With r²SCAN+rVV10, we obtain for Mg3SnTe4 in P2/c a distance between the nearest magnesium and tellurium atoms of 2.92 Å and a distance between the nearest tin and tellurium atoms of 3.10 Å. Calculations on monoclinic Br2I4NbTl2 in C2/m with r²SCAN+rVV10 yield a distance between the nearest niobium and bromine atoms of 2.51 Å, a distance between the nearest niobium and iodine atoms of 2.82 Å and a distance between the nearest thallium and bromine atoms of 3.51 Å.